First-principles data

Task: estimate the DFT (r2SCAN) result for electron self-trapping in ordered Ga₀.₂₅Al₀.₇₅P in P4̄3m, #215 (remark: no self-trapped carrier was found).
Answer: trapping energy 0.00 eV